DFT results

crystal  symmetry  case  method  defect formation energy [eV]
GaAl2PAs2  Cm  neutral Al vacancy (next to 2 As and 2 P), 36-atom cell, from the pure elements  MACE-MPA-0+D3(BJ) (machine-learned potential)  3.49